Computed values

Ba2Au (Pnma) | r2SCAN | volume of the unit cell (12 atoms) 479.6 Å³
In2NbO3 (#4) | r2SCAN | unit-cell volume 1213 Å³ | number of atoms in the cell 72
niobium phosphide (#225) | r2SCAN+rVV10 | unit-cell volume (Z = 4) 129.2 Å³ | volume per atom 16.15 Å³
NaTi3VO3 (#160) | r2SCAN+rVV10 | unit-cell volume (hexagonal axes, Z = 3) 279.1 Å³